[DFT-r2SCAN] cubic RhSnBi [F-43m]: nearest neighbours (Rh–Bi) = 2.83 Å, nearest neighbours (Rh–Sn) = 2.83 Å